DFT results

According to r2SCAN+rVV10, I41/amd ZrSiO4(110) on P42/mnm MnF2(101) has a work of separation of 1.38 J/m², a shortest distance across of 2.04 Å and an interface dipole of 1.53 eV.